| Formula | Space group | Case | Theory | Remark | net magnetization [Bohr magnetons per atom] |
|---|---|---|---|---|---|
| trigonal MnBa₃Sb₂O₆ | P3̄m1, #164 | - | r2SCAN+U | - | 0.00 |
| monoclinic CrAgNaCl₆ | C2, #5 | - | r2SCAN+U | - | 0.00 |
| rhombohedral bismuth selenide | R3̄m, #166 | - | HSE06+D3 | - | 0.00 |
| tetragonal CuRh₂Mg | P4/mmm, #123 | - | DFT-r2SCAN | - | 0.22 |
| rhombohedral Mn₂Na₂NiO₆ | R3, #146 | constrained to the NiAg₂Mn₂O₆ lattice | DFT-PBEsol | - | 0.18 |
| NaCr4Rh(CO)20(C2HNF2)3(CN)F2 | P1 | - | r2SCAN+rVV10 | - | 0.04 |
| orthorhombic Al₃Ba₂Ge | Pmm2, #25 | - | DFT-r2SCAN | - | 0.00 |
| L12 Pt₃V | - | (311) slab, film thickness 4.7 Å | DFT-PBEsol | - | 0.02 |
| orthorhombic FeZr₂Si | Amm2, #38 | - | DFT-r2SCAN | - | 0.00 |
| tetragonal CrSrO₂ | P4/mmm, #123 | +1% (100) biaxial strain | DFT-HSE06 | - | 0.00 |
| trigonal NiTlNaF₆ | P3̄1c, #163 | - | r2SCAN+U | - | 0.22 |
| tetragonal CoMgLiF₆ | P4₂nm, #102 | - | r2SCAN+U | - | 0.00 |
| orthorhombic W₂TaN₅ | Pca2₁, #29 | - | DFT-r2SCAN | - | 0.00 |
| Rb3La3NpO8 | R-3m | - | DFT-r2SCAN | - | 0.20 |
| cubic AlAgNiHf | F4̄3m, #216 | constrained to the TiNiAgAl lattice | DFT-r2SCAN | - | 0.00 |
| orthorhombic chrome carbide | Cmcm, #63 | - | r2SCAN+rVV10 | - | 0.00 |
| monoclinic Ru₂Ca₅N₆ | C2/c, #15 | - | DFT-r2SCAN | - | 0.00 |
| orthorhombic nickel selenate | Cmcm, #63 | - | DFT-r2SCAN | - | 0.00 |
| tetragonal Ni₁₁Sb | P4/nmm, #129 | - | DFT-r2SCAN | the magnetic order is undecided | 0.61 |
| monoclinic ruthenium dioxide | P2₁/m, #11 | - | DFT-r2SCAN | - | 0.00 |
| triclinic Ni₅Rh₄Co₂ | P1̄, #2 | - | DFT (LDA) | - | 0.61 |
| rhombohedral Pt₂PdCo | R3̄m, #166 | - | DFT-r2SCAN | - | 0.76 |
| cubic Mn₄GeS₈ | F4̄3m, #216 | (001) slab, film thickness 4.6 Å | DFT-HSE06 | - | 1.23 |
| BaSrInSbO6 | R3 | - | DFT-HSE06 | - | 0.00 |
| triclinic TiFe₃O₆ | P1, #1 | - | r2SCAN+U | - | 0.40 |
| VCr3Pd12 | P4/mmm | - | DFT-r2SCAN | - | 0.00 |
| orthorhombic scandium oxide | Pbcn, #60 | - | DFT-HSE06 | - | 0.00 |
| triclinic WLaSrBaO₆ | P1̄, #2 | - | r2SCAN+U | - | 0.10 |
| trigonal WTaC | P31m, #157 | - | DFT-r2SCAN | - | 0.00 |
| tetragonal ZnFeZr₂ | P4/mmm, #123 | - | optB88-vdW | - | 0.11 |
| orthorhombic Ga₃Zr₂ | Fdd2, #43 | - | r2SCAN+rVV10 | - | 0.00 |
| rhombohedral PaPt₃Cs₂O₁₂ | R3̄m, #166 | - | DFT-r2SCAN | - | 0.20 |